Simulation summary

Crystal  Symmetry  Theory  Theoretical smallest direct gap [eV]
Cs2O3H  No. 69  DFT-r2SCAN  0.88